First-principles data

Within r2SCAN, Ba2ZnMoN4 in Pmmn is found to have a static permittivity of 16.1.
Within r2SCAN+U and HSE06, Sr2MnGe2O7 in P-421m is found to have a static permittivity of 9.8.
BaZnP2O7 in P-1 was studied in r2SCAN, where its static permittivity equals 8.8.
Within r2SCAN and r2SCAN+rVV10, CsTaI6 in C2/c is found to have a static permittivity of 12.2.
Within r2SCAN+D3(BJ), Ba2ScAuO6 in Fm-3m is found to have a static permittivity of 21.8.
Within r2SCAN, CaMg2AsP in P3m1 is found to have a static permittivity of 13.7.
Cs3Rb2CuSb2 in R-3m was studied in PBEsol, where its static permittivity equals 14.7.
Rb2LiPO4 in Cmc2_1 was studied in r2SCAN, where its static permittivity equals 6.8.
Within PBEsol, TiCoBi in F-43m is found to have a static permittivity of 33.6.
KCd2InSe4 in I-42m was studied in PBEsol (remark: doubtful: it relaxed to a cell whose proportions differ from the given one's by over 8%), where its static permittivity equals 10.7.
thiospinel MnSc2S4 was studied in r2SCAN and PBEsol+U, where its static permittivity equals 15.3.
TlScSe2 in R-3m was studied in r2SCAN and r2SCAN+rVV10, where its static permittivity equals 25.7.
SrSbO2Cl in Cmcm was studied in r2SCAN, where its static permittivity equals 11.3.
Within r2SCAN, HfO2 in Pbca is found to have a static permittivity of 18.1. When HfO2 (phase not stated) is measured, the static permittivity is 25 (298 K).
Within r2SCAN, anatase TiO2 in I4_1/amd is found to have a static permittivity of 47.0. When it is measured, the static permittivity is 31 (anatase).
Within PBEsol, LiI in P6_3mc is found to have a static permittivity of 5.0. Experiment gives LiI (Fm-3m) a static permittivity of 16.85.